At the r²SCAN level, LiCo3O6 in C2/m, no. 12 shows a net moment of 0.00 μB/formula unit.

At the r2SCAN+U level, SrCrAsO6 in P312, no. 149 shows a total magnetization of 1.00 μB per formula unit.

According to GGA-PBE, VGe3 in Pm-3n, no. 223 (remark: another spin order may be lower) has a net moment per formula unit of 1.75 μB.

At the r2SCAN+U level, Li2CrP2O7 in P2_1, no. 4 shows a magnetic moment of 4.00 μB/formula unit.

At the r2SCAN+rVV10 level, Na5AgTe3 in I-4m2, no. 119 shows a net moment m per formula unit of 0.00 μ_B.

At the r²SCAN level, PaCo2Si2 in I4/mmm, no. 139 shows a magnetic moment per formula unit of 1.17 μB.

According to GGA-PBEsol, RuFeIr3 in C2/m, no. 12 (remark: other calculations of this phase find no net moment) has a magnetic moment of 2.06 μB/formula unit.

At the r²SCAN level, Zr5Ge4 in P41212 shows a magnetic moment per formula unit of 0.00 μB.

At the HSE level, Dy2YTaO7 in Cmcm (remark: 4f moments left out) shows a total magnetization of 0.00 μB per formula unit.

At the r²SCAN level, Sc2Au2Pb in P4/mbm, no. 127 shows a net moment m per formula unit of 0.00 μ_B.

According to GGA-PBEsol, Fe2CoPd in Pmmm, no. 47 (remark: another spin order may be lower) has a net magnetic moment of 7.61 μB per formula unit.

According to r²SCAN, GdB12 in Fm-3m has a total spin moment per formula unit of 0.00 μB.

According to r2SCAN+rVV10, K3Be4(P3O10)(PO4)2 in C2 has a total spin moment of 0.00 μB/formula unit.

According to r2SCAN+U+rVV10, RbNiWCl6 in Pmma has a net moment of 0.00 μB/formula unit.

At the r²SCAN level, BaCo2Al9 in P6/mmm, no. 191 shows a net magnetic moment of 0.00 μB/formula unit.

According to LDA+U, ScMnCo4 in F-43m, no. 216 has a magnetic moment per formula unit of 7.08 μB.